DFT results

r²SCAN+U+rVV10 run on MnCdGeO4 (Pnma, #62), (100) surface finished: surface ionization potential = 4.54 eV
hybrid DFT (HSE06) run on ordered SrZr0.25Ti0.75O3 (P4/mmm, #123), (001) surface, outermost layer ZrO2, subsurface SrO, from the bulk band edges finished: surface ionization potential = 5.61 eV
hybrid DFT (HSE06) run on CaAl2Se2S2 (Cccm), (113) surface, ending in CaAl2 over S, from the bulk band edges finished: surface ionization potential = 6.60 eV
DFT (r2SCAN) run on MgBa3GeN4 (Pnna, #52), (100) surface, outermost layer 2 Ba, subsurface 2 N and 2 N, from the bulk band edges (remark: The ionisation energy lies outside the usual range, so it may be wrong) finished: surface ionization potential = 1.37 eV
DFT (r2SCAN) run on Ba2AuScO4 (P4/mmm), (110) surface finished: surface ionization potential = 4.83 eV
r²SCAN+U run on angelellite (Fe4O3(AsO4)2) (P-1), (1-11) surface, ending in O over FeO, from the bulk band edges finished: surface ionization potential = 7.92 eV
DFT (r2SCAN) run on Ba3BiRu2O9 (C2/c), (001) surface, ending in half a plane of Bi over O, from the bulk band edges finished: surface ionization potential = 3.62 eV
hybrid DFT (HSE06) run on ordered WSe1.5S0.5 (P-6m2, #187), (0001) surface, outermost layer Se, subsurface W, Se and S, from the bulk band edges finished: surface ionization potential = 5.26 eV
hybrid DFT (HSE06) run on C28H28CdCl2N8 (P-1, #2), (100) surface, outermost layer a half-occupied layer of H, subsurface CH, CH (out of C2H3Cl), C (out of 3 C), H, C, CH, 2 C (out of 3 C), CH2Cl (out of C2H3Cl), H, H, H, C2N2, a half-occupied layer of H and H, from the bulk band edges finished: surface ionization potential = 5.95 eV
HISS run on Ag4SiSe4 (Cm, #8), (010) surface, 4.4 Å thin film finished: surface ionization potential = 6.01 eV
HISS run on LaTaN2O (Pmc21), (010) surface, 11.3 Å film finished: surface ionization potential = 5.95 eV
hybrid DFT (HSE06) run on TiNiBi2O6 (R3, #146), (11-20) surface, outermost layer O, subsurface O and O, from the bulk band edges finished: surface ionization potential = 6.44 eV